First-principles data

delta-hafnium(III) nitride, (100)-oriented surface, slab: large
functional: the study of adsorption in BEEF-vdW (on RPBE's structures)
standard deviation of the hydrogen adsorption energy over the BEEF-vdW ensemble: 0.18 eV
standard deviation of the nitrogen adsorption energy over the BEEF-vdW ensemble: 0.46 eV
BEEF-vdW error estimate for the adsorption energy of hydrogen relative to that of nitrogen: 0.30 eV